Computed values

compound	space group	case	method	remark	result
rhombohedral Sr₃CaI₈	R3̄m, No. 166	-	r²SCAN+rVV10	-	⟨V_Bader⟩(Sr) 20.4 Å3; ⟨V_Bader⟩(Ca) 14.8 Å3; ⟨V_Bader⟩(I) 55.6 Å3
Sc2CrO6	I-42m	-	DFT-PBEsol	-	energy at which optical absorption first reaches 10 per micrometre 2.568 eV; reflectivity R(λ = 589 nm) 24.35 %; refractive index at a wavelength of 589 nm 2.948; k (589 nm) 0.001; refractive index at a wavelength of 193 nm 2.216; k (193 nm) 1.204
cubic Ta₇Nb₉	Pm3̄m, No. 221	-	optB86b-vdW	-	D(E) averaged from about 0.4 eV below to about 0.4 eV above EF 1.433 states/eV per atom
tetragonal Zn₃I₂Cl₄	P4̄m2, No. 115	-	r²SCAN+rVV10	-	volume 27.5 Å³/atom
cubic CaMgNiH₄	P2₁3, No. 198	electrons	r²SCAN + spin-orbit coupling	-	maximum power factor per unit relaxation time (PF/τ) at 300 K 25 ×10¹⁰ W/(m K² s); maximum power factor per unit relaxation time (PF/τ) at 600 K 44 ×10¹⁰ W/(m K² s); maximum power factor per unit relaxation time (PF/τ) at 900 K 50 ×10¹⁰ W/(m K² s)
1L SnSe₂ supported on Al(100)	-	-	r²SCAN+rVV10 with HSE06 band edges	the sheet didn't stay whole; this method failed a lab check: a barrier's change between two contacts, against spectra	n-type Schottky barrier height 0.0699 eV; p-type Schottky barrier height 1.37 eV
tetragonal BeAs₂	I4₁22, No. 98	-	derived from AMSET without the carriers' screening of phonons (r²SCAN's bands fitted to HSE06's, with spin-orbit coupling), and from the phonons' Boltzmann equation (r²SCAN)	-	peak n-type ZT at 600 K with the lattice thermal conductivity scaled from 300 K 1.275
tetragonal NpMn₂Si₂	I4/mmm, No. 139	-	DFT-r2SCAN	-	bulk resistivity times mean free path along the axis where the product is largest 58.1 ×10⁻¹⁶ Ω m²
monoclinic HfNF	P2₁/c, No. 14	-	DFT-HSE06	-	high-frequency dielectric constant ε∞ 4.81; optical refractive index 2.19; birefringence 0.532; below-bandgap Fresnel reflectance 0.140; electronic polarizability volume 4.96 Å³ per formula unit
Fdd2 Ag2O3(010) on I41/amd In2S3(001)	-	-	r²SCAN+rVV10 with HSE06 band edges	-	valence-band edge of the film above that of the substrate -0.488 eV; conduction-band edge of the film above that of the substrate -0.719 eV
monoclinic CsLiCd₃O₄	Cm, No. 8	neutral oxygen monovacancy (V_O) (site 3 of 4), 27-site supercell, all Δμ = 0 relative to the elemental phases	DFT-r2SCAN	-	E_form 3.28 eV
triclinic RbSb₂Se₄	P1̄, No. 2	-	G₀W₀@r²SCAN (with r²SCAN's spin-orbit coupling added)	-	theoretical direct QP gap (G₀W₀+SOC) 2.12 eV; theoretical difference between the direct and fundamental band gaps (G0W0+SOC) 0.43 eV